HSE06 run on KU(PO4)2 (R-3) finished: theoretical E_g = 4.0 eV
DD-r2SCANH with spin-orbit coupling run on Zn4In2As3I5 (Amm2) finished: theoretical E_g = 2.3 eV
SCAN+rVV10 run on In3AlP3As (Amm2), under biaxial strain of +2.4% in the (010) plane finished: theoretical E_g = 0.9 eV
HSE06 run on Ir4CuAl5 (P4/mmm), (110) surface, 6.3 Å film finished: theoretical E_g = 0.0 eV